Crystal; Symmetry; Functional; Unit cell volume (hexagonal axes, Z = 3) [Å³]
U3CeK3Se8; #166; r²SCAN+rVV10; 1434